DFT results

At the r2SCAN shifted to the HSE06 gap level, Sn₄Zn₃BaO₁₂ [Im3̄] shows a direct absorption edge (α = 10 μm⁻¹) of 4.30 eV, an α_dir(589 nm) of 0.00 per μm and an ideal solar cell efficiency for a 0.5 μm thick absorber with direct absorption only of 1.3 %.
At the r2SCAN with HSE06 band edges level, a S dopant on a Cl site in CaOHCl [P6₃mc] (remark: further charges may be stable) shows a (1+/0) defect level above the top of the valence band of 1.97 eV, a (1+/0) defect level below the bottom of the conduction band of 4.92 eV, a (0/1-) defect level above the top of the valence band of 2.65 eV and a (0/1-) defect level below the bottom of the conduction band of 4.25 eV.
According to r2SCAN, PbCsBr₃ [I4/mcm] ((110) in-plane biaxial strain of -0.8%) has a mean electronic dielectric constant ε_∞ of 4.073 and an orientationally averaged refractive index in the long-wavelength limit of 2.018.
At the r2SCAN+rVV10 level, In₂PbRbBr₅ [Cmc2₁] shows an energy above the ground-state hull of 97 meV atom⁻¹, an atomisation energy per atom of 2.89 eV/atom, a D_calc of 4.39 g/cm^3 and a formation energy per atom including spin-orbit coupling of -1.009 eV/atom.
At the r2SCAN level, Ga₁₁CoSc₃ [P4/mmm] shows a volume per atom of 16.4 Å3/atom.
At the PBEsol with spin–orbit coupling level, hP12-WB2 [P63/mmc] shows a TCR at room temperature of 0.43 % per K, a specific electrical resistance at 77 K of 1.3 μΩ cm, a current-weighted electron mean free path at room temperature of 9.9 nm, a Drude relaxation time at room temperature of 14 fs, an electronic thermal conductivity from the Wiedemann–Franz law at room temperature of 61 W/mK and a ħω_p of 5.5 eV.
According to r2SCAN with hybrid band edges, Sr₂Tb₂O₅/gallium nitride (remark: a learned potential made the glass; this method failed a lab check: barrier for electrons; 4f levels left out) has a conduction-band edge of Sr₂Tb₂O₅ above that of GaN of 1.31 eV.
At the r2SCAN+rVV10 level, Sr₄SBr₆ [P4₂/nmc] shows a zz component of the Sr electric-field-gradient tensor in its principal axis system of -6.41 ×10²¹ V/m², an EFG asymmetry parameter η at the Sr site of 0.05, an unsigned quadrupole coupling constant (QCC) of Sr of 47.2 MHz, a Sr NQR frequency ν_NQR (highest line) of 7.87 MHz, a zz component of the S electric-field-gradient tensor in its principal axis system of 0.68 ×10²¹ V/m² and an EFG asymmetry parameter η at the S site of 0.00.
At the r2SCAN level, SnBeAg₂S₄ [I4̄] (T/K = 300) shows a median MFP of heat-carrying phonons of 20 nm, a median group velocity v_g of the heat carriers of 1.6 km/s and a median lifetime of heat-carrying phonons of 10 ps.
According to r2SCAN+rVV10, V₂NiSe₄ [P3̄m1] has a Pugh ratio (K/G) of 1.95, a speed of longitudinal sound waves of 3.68 km/s, a transverse elastic wave velocity v_t of 2.03 km/s, an average speed of sound of 2.26 km/s, a Debye temperature θ_D of 253 K and a minimal lattice thermal conductivity (k_min) of 0.61 W/mK.
According to r2SCAN with HSE06 band edges, a N interstitial in Zn₄P₆ON₁₂ [I4̄3m] has an unpaired electron number in the q = +1 state of 2, an unpaired electron number in the q = 0 state of 1, an unpaired electron number in the q = -1 state of 0.00 and an unpaired electron number in the q = -2 state of 1.
According to r2SCAN shifted to the HSE06 gap, AlRbCs₂H₆ [Fm3̄m] has a direct absorption edge (α = 10 μm⁻¹) of 5.06 eV, an α_dir(589 nm) of 0.00 per μm and an ideal solar cell efficiency for a 0.5 μm thick absorber with direct absorption only of 0.0 %.